First-principles data

We ran r²SCAN with HSE06 band edges on fluorine substituting for sulfur (FS) in ordered Sc₂Se₀.₅S₂.₅ (#12) (site 4i at 0.34 0 0.67) (remark: Its formation energy is below zero at every Fermi level, so either the crystal takes up this defect in bulk, or a competing phase that would limit it isn't listed) and found that its ε(+/0) − Ev is 0.97 eV and its Ec − ε(+/0) is 0.02 eV.
We ran r²SCAN with HSE06 band edges on Mg vacancy in MgZn3S4 (P-43m) (remark: further charges may be stable) and found that its ε(3+/2+) − Ev is 0.14 eV, its Ec − ε(3+/2+) is 3.43 eV, its ε(2+/0) − Ev is 0.82 eV, its Ec − ε(2+/0) is 2.75 eV, its ε(-/2-) − Ev is 1.60 eV and its Ec − ε(-/2-) is 1.97 eV.
When the oxygen vacancy (VO) in ScInO₃ (#148) is calculated with DD-RSH-CAM (remark: further charges may be stable), the ε(2+/+) − Ev is 3.58 eV, the Ec − ε(2+/+) is 2.34 eV, the ε(+/0) − Ev is 3.70 eV and the Ec − ε(+/0) is 2.23 eV.
When nitrogen substituting for sulfur (NS) in Ge₂S₃ (#62) (site 4c at 0.27 0.25 0.71) is calculated with HSE06, the ε(+/-) − Ev is 0.26 eV and the Ec − ε(+/-) is 0.73 eV.
When V on Y's site in Y2Si2O7 (P21/m) is calculated with HSE06, the ε(2+/+) − Ev is 0.67 eV, the Ec − ε(2+/+) is 6.40 eV, the ε(+/0) − Ev is 1.94 eV, the Ec − ε(+/0) is 5.13 eV, the ε(0/-) − Ev is 4.12 eV and the Ec − ε(0/-) is 2.96 eV.
When yttrium on the rubidium site (YRb) in RbYO₂ (#166) is calculated with DD-RSH-CAM (remark: further charges may be stable), the ε(2+/+) − Ev is 5.80 eV, the Ec − ε(2+/+) is 1.01 eV, the ε(+/0) − Ev is 5.98 eV and the Ec − ε(+/0) is 0.82 eV.
We ran r²SCAN with HSE06 band edges on carbon substituting for oxygen (CO) in KBePO₄ (#33) (site 4a at 0.01 0.59 0.01) and found that its ε(-/2-) − Ev is 6.07 eV and its Ec − ε(-/2-) is 1.13 eV.
We ran r²SCAN with HSE06 band edges on the aluminum vacancy (VAl) in Fe₃Al₂Si₃ (#2) (site 2i at 0.41 0.67 0.05) and found that its ε(0/-) − Ev is 0.01 eV, its Ec − ε(0/-) is 0.99 eV, its ε(-/2-) − Ev is 0.02 eV, its Ec − ε(-/2-) is 0.98 eV, its ε(2-/3-) − Ev is 0.04 eV and its Ec − ε(2-/3-) is 0.96 eV.
We ran r²SCAN with HSE06 band edges on aluminum substituting for silicon (AlSi) in ordered BeSiAs₁.₅P₀.₅ (#5) and found that its ε(0/-) − Ev is 0.05 eV and its Ec − ε(0/-) is 1.56 eV.
When lithium substituting for magnesium (LiMg) in ordered Mg₀.₅Zn₀.₅Se (#33) is calculated with r²SCAN+rVV10 with HSE06 band edges (remark: further charges may be stable), the ε(0/-) − Ev is 0.61 eV and the Ec − ε(0/-) is 2.51 eV.
When oxygen substituting for phosphorus (OP) in Cu₄SnP₁₀ (#160) (site 9b at 0.16 0.84 0.83) is calculated with r²SCAN with HSE06 band edges (remark: further charges may be stable), the ε(+/-) − Ev is 0.88 eV and the Ec − ε(+/-) is 0.17 eV.
When nitrogen substituting for oxygen (NO) in Bi₂Mg₄O₉ (#165) (site 6f at 0.3 0 0.25) is calculated with r²SCAN with HSE06 band edges, the ε(3+/2+) − Ev is 1.38 eV, the Ec − ε(3+/2+) is 1.47 eV, the ε(0/-) − Ev is 2.24 eV and the Ec − ε(0/-) is 0.61 eV.
We ran DD-RSH-CAM on niobium substituting for hafnium (NbHf) in ordered Hf₀.₇₅Ti₀.₂₅O₂ (#2) (site 2i at 0.22 0.79 0.77) (remark: further charges may be stable) and found that its ε(+/-) − Ev is 4.06 eV.
When the chlorine vacancy (VCl) in AgBi₂Se₃Cl (#11) is calculated with DD-RSH-CAM, the ε(+/0) − Ev is 1.17 eV and the Ec − ε(+/0) is 0.00 eV.
When a native zinc interstitial (Znᵢ) in Zn₂TiO₄ (#95) is calculated with HSE06 (remark: further charges may be stable), the ε(2+/+) − Ev is 3.53 eV and the Ec − ε(2+/+) is 0.63 eV.
We ran PBE0 on the magnesium-tantalum pair (MgHf–TaHf) in ferroelectric orthorhombic HfO₂ (remark: the host may rearrange around Mg_Hf–Ta_Hf(+2); the host may rearrange around Mg_Hf–Ta_Hf(+1); a lower state of Mg_Hf–Ta_Hf(+2) may be missing) and found that its ε(2+/+) − Ev is 1.00 eV.
We ran DD-RSH-CAM on sulfur on the indium site (SIn) in InGaS₃ (#36) and found that its ε(+/0) − Ev is 0.96 eV, its Ec − ε(+/0) is 2.28 eV, its ε(0/-) − Ev is 1.55 eV and its Ec − ε(0/-) is 1.69 eV.
When fluorine substituting for oxygen (FO) in In₄Sn₃O₁₂ (#1) (site 1a at 0.08 0.59 0.91) is calculated with r²SCAN with HSE06 band edges (remark: further charges may be stable; Its formation energy is below zero at every Fermi level, so either the crystal takes up this defect in bulk, or a competing phase that would limit it isn't listed), the ε(+/0) − Ev is 2.74 eV and the Ec − ε(+/0) is 0.01 eV.
We ran r²SCAN with HSE06 band edges on the bismuth vacancy (VBi) in β-AgBiSe₂ (remark: further charges may be stable) and found that its ε(+/3-) − Ev is 0.06 eV and its Ec − ε(+/3-) is 0.67 eV.
We ran r²SCAN+rVV10 with HSE06 band edges on S vacancy in Cu2In2Te3S (C2) and found that its ε(0/-) − Ev is 0.99 eV and its Ec − ε(0/-) is 0.01 eV.
We ran r²SCAN with HSE06 band edges on the oxygen vacancy (VO) in Mg₂(BO₃)F (#62) (site 4c at 0.03 0.25 0.86) (remark: further charges may be stable) and found that its ε(-/2-) − Ev is 6.30 eV and its Ec − ε(-/2-) is 0.24 eV.
When chlorine substituting for sulfur (ClS) in Pd₃P₂S₈ (#164) (site 2d at 1/3 2/3 0.6) is calculated with r²SCAN+rVV10 with HSE06 band edges (remark: further charges may be stable), the ε(+/-) − Ev is 1.90 eV and the Ec − ε(+/-) is 0.70 eV.
When Sm on Na's site in RbNaS (P4/nmm) is calculated with DD-RSH-CAM (remark: further charges may be stable; 4f levels left out), the ε(2+/+) − Ev is 3.87 eV and the Ec − ε(2+/+) is 0.89 eV.
We ran HSE06 on carbon substituting for oxygen (CO) in KPO₃ (#14) (site 4e at 0.16 0.04 0.14) and found that its ε(2+/0) − Ev is 2.31 eV, its Ec − ε(2+/0) is 4.73 eV, its ε(0/-) − Ev is 3.17 eV, its Ec − ε(0/-) is 3.87 eV, its ε(-/2-) − Ev is 5.63 eV and its Ec − ε(-/2-) is 1.41 eV.